DFT results

formula; symmetry; functional; birefringence Δn; refr. index
SrAgO2; C2/m; HSE06, of the electrons alone, at long wavelengths; 0.781; 2.417